Calculated properties

SrCuZn2Al (No. 44)
functional: DFT (r2SCAN)
Sr 4d contribution to N(EF) in states per eV per Sr atom: 0.84
Cu 3d contribution to N(EF) in states per eV per Cu atom: 0.099
Zn 3d contribution to N(EF) in states per eV per Zn atom: 0.010
Al 3p contribution to N(EF) in states per eV per Al atom: 0.66

Ag3AmSe3 (R-3)
functional: DFT (r2SCAN)
Ag 4d contribution to N(EF) in states per eV per Ag atom: 0.069
Am 6d contribution to N(EF) in states per eV per Am atom: 0.053
Am 5f contribution to N(EF) in states per eV per Am atom: 1.82
Se 4p contribution to N(EF) in states per eV per Se atom: 0.30

Sc3ZrTi2N6 (No. 12)
functional: DFT (r2SCAN)
Sc 3d contribution to N(EF) in states per eV per Sc atom: 0.26
Zr 4d contribution to N(EF) in states per eV per Zr atom: 0.41
Ti 3d contribution to N(EF) in states per eV per Ti atom: 0.97
N 2p contribution to N(EF) in states per eV per N atom: 0.094

La2Ag4InSn3 (P-4m2)
functional: DFT (r2SCAN)
La 5d contribution to N(EF) in states per eV per La atom: 0.61
La 4f contribution to N(EF) in states per eV per La atom: 0.11
Ag 4d contribution to N(EF) in states per eV per Ag atom: 0.066
In 5s contribution to N(EF) in states per eV per In atom: 0.070
In 5p contribution to N(EF) in states per eV per In atom: 0.33
Sn 5s contribution to N(EF) in states per eV per Sn atom: 0.028

La2Zn4GaSi3 (P-4m2)
functional: DFT (r2SCAN)
La 5d contribution to N(EF) in states per eV per La atom: 0.36
La 4f contribution to N(EF) in states per eV per La atom: 0.093
Zn 3d contribution to N(EF) in states per eV per Zn atom: 0.008
Ga 4s contribution to N(EF) in states per eV per Ga atom: 0.044
Ga 4p contribution to N(EF) in states per eV per Ga atom: 0.24
Si 3p contribution to N(EF) in states per eV per Si atom: 0.12

Mg2InBi2 (No. 127)
functional: r2SCAN+rVV10
In 5s contribution to N(EF) in states per eV per In atom: 0.041
In 5p contribution to N(EF) in states per eV per In atom: 0.31
Bi 6s contribution to N(EF) in states per eV per Bi atom: 0.037
Bi 6p contribution to N(EF) in states per eV per Bi atom: 0.43

BaAl5 (No. 191)
functional: DFT (r2SCAN)
Ba 5d contribution to N(EF) in states per eV per Ba atom: 0.37
Al 3p contribution to N(EF) in states per eV per Al atom: 0.29

ScNi2B4 (Immm)
functional: DFT (r2SCAN)
Sc 3d contribution to N(EF) in states per eV per Sc atom: 0.57
Ni 3d contribution to N(EF) in states per eV per Ni atom: 0.82
B 2p contribution to N(EF) in states per eV per B atom: 0.27

Zr2FeAg (No. 123)
functional: DFT (r2SCAN)
Zr 4d contribution to N(EF) in states per eV per Zr atom: 0.99
Fe 3d contribution to N(EF) in states per eV per Fe atom: 0.58
Ag 4d contribution to N(EF) in states per eV per Ag atom: 0.093

Sr2Ir3PtGa4 (No. 115)
functional: DFT (r2SCAN)
Sr 4d contribution to N(EF) in states per eV per Sr atom: 0.26
Ir 5d contribution to N(EF) in states per eV per Ir atom: 0.40
Pt 5d contribution to N(EF) in states per eV per Pt atom: 0.13
Ga 4s contribution to N(EF) in states per eV per Ga atom: 0.063
Ga 4p contribution to N(EF) in states per eV per Ga atom: 0.30

Sc2Au8Zn (No. 71)
functional: DFT (r2SCAN)
Sc 3d contribution to N(EF) in states per eV per Sc atom: 0.73
Au 5d contribution to N(EF) in states per eV per Au atom: 0.057
Zn 3d contribution to N(EF) in states per eV per Zn atom: 0.007

ScHfPt4In2 (No. 187)
functional: DFT (r2SCAN)
Sc 3d contribution to N(EF) in states per eV per Sc atom: 0.69
Hf 5d contribution to N(EF) in states per eV per Hf atom: 0.82
Pt 5d contribution to N(EF) in states per eV per Pt atom: 0.23
In 5s contribution to N(EF) in states per eV per In atom: 0.037
In 5p contribution to N(EF) in states per eV per In atom: 0.64